DFT results

According to RPA@r2SCAN, PdIr6Sn4 in P3m1, #156 (remark: doubtful: it includes the strain energy of another functional's geometry) has a formation energy of -0.1 eV/atom. According to DFT (LDA), NbPt in Amm2, #38 (remark: doubtful: it includes the strain energy of another functional's geometry) has a formation energy of -0.5 eV/atom. At the DFT-r2SCAN level, Ca4Bi4O8IBr2Cl in P1, #1 shows a formation energy of -2.2 eV/atom. At the DFT-r2SCAN level, Cu2ZnGeSeS3 in Cm shows a formation energy of -0.5 eV/atom.